DFT results

r²SCAN+U predicts that trigonal zinc cobalt oxide Zn<sub>4</sub>CoO<sub>5</sub> (P3m1) has an energy offset ΔE to the next same-spin valence band of 0.00 eV.
r2SCAN gives LaYNpO6 (P-31c) an energy offset ΔE to the next same-spin valence band of 0.00 eV and a ΔE to VB top of opposite spin of 0.69 eV.
r2SCAN gives rhombohedral sodium niobium chloride NaNb<sub>3</sub>Cl<sub>8</sub> (R-3m) an energy offset ΔE to the next same-spin valence band of 0.04 eV.
r²SCAN+rVV10 gives orthorhombic rubidium silver neptunium selenide RbAgNpSe<sub>3</sub> (Cmcm) an energy offset ΔE to the next same-spin valence band of 0.02 eV.
r2SCAN gives monoclinic BaCrSeO<sub>6</sub> (C2) an energy offset ΔE to the next same-spin valence band of 0.28 eV.
r2SCAN gives trigonal PbVTeO<sub>6</sub> (P-31c) an energy offset ΔE to the next same-spin valence band of 0.00 eV.
r²SCAN+rVV10 gives monoclinic rubidium thallium uranium sulfide RbTl<sub>3</sub>U<sub>2</sub>S<sub>6</sub> (C2/m) an energy offset ΔE to the next same-spin valence band of 0.24 eV.
r²SCAN+U gives trigonal copper cobalt gallium fluoride CuCoGaF<sub>6</sub> (P-31c) an energy offset ΔE to the next same-spin valence band of 0.00 eV.
r2SCAN predicts that rhombohedral sodium scandium ruthenium oxide Na<sub>3</sub>Sc<sub>3</sub>RuO<sub>8</sub> (R-3m) has an energy offset ΔE to the next same-spin valence band of 0.59 eV.
r2SCAN predicts that tetragonal BaFeAsF (P4/nmm) has an energy offset ΔE to the next same-spin valence band of 0.39 eV.
r2SCAN predicts that Cu2ZnTeO6 (C2/c) has an energy offset ΔE to the next same-spin valence band of 0.00 eV.
r2SCAN gives EuGd2BeO5 (P21/c) an energy offset ΔE to the next same-spin valence band of 0.00 eV.